Simulation summary

When Pd8CuGa2 (Immm) is calculated with r²SCAN, the reflectance (450 nm) is 57 %, the reflectance (550 nm) is 61 %, the reflectance (633 nm) is 63 % and the reflectance (650 nm) is 63 %.
When electrons in AlPO4 (P21) is calculated with HSE06 + SOC, the Seebeck coefficient at 300 K (doping 1e+18 per cm³) is -420 μV/K, the Seebeck coefficient at 300 K (doping 1e+19 per cm³) is -228 μV/K and the Seebeck coefficient at 300 K (doping 1e+20 per cm³) is -76 μV/K.
We ran HSE on SrCa2Co3N3 (Cmmm) and found that its calculated least direct gap is 0.76 eV.
When LaYMn2Os2P4 (C222) is calculated with HSE, the volume is 16 Å³ per atom.
We ran HSE06 + SOC on electrons in Y4Te3Se2S2 (C2/m) and found that its Seebeck coefficient at 300 K (doping 1e+18 per cm³) is -488 μV/K, its Seebeck coefficient at 300 K (doping 1e+19 per cm³) is -294 μV/K, its Seebeck coefficient at 300 K (doping 1e+20 per cm³) is -141 μV/K and its Seebeck coefficient at 300 K (doping 1e+21 per cm³) is -70 μV/K.
When La2SbO2 (I4/mmm) is calculated with r²SCAN, the electrons per atom (filled shells, Sb 5p) is 3.7, the band centre from the Fermi level (filled shells, Sb 5p) is -1.43 eV, the electrons per atom (filled shells, O 2p) is 4.7 and the band centre from the Fermi level (filled shells, O 2p) is -3.92 eV.
We ran HSE on C6H2NF5 (Cc) and found that its calculated least direct gap is 3.87 eV and its calculated band gap with spin-orbit coupling is 3.85 eV.
When rutile-type ZnF2 is calculated with r²SCANh, the electronic permittivity is 2.33.